First-principles data

r2SCAN+rVV10 gives Cs2Ac2HfS6 in C2/m a cesium 5p occupation number per atom of 6.0, a band center ε_5p − E_VBM of occupied Cs states of -7.65 eV, an actinium 6d occupation number per atom of 1.7, an actinium 5f occupation number per atom of 0.5, a band center ε_5f − E_VBM of occupied Ac states of -2.28 eV and a hafnium 5d occupation number per atom of 2.5.
r2SCAN gives TiCuGa in Imma a gallium 4p occupation number per atom of 2.8 and a centre of gravity of the occupied Ga 4p states with respect to the Fermi energy of -3.66 eV.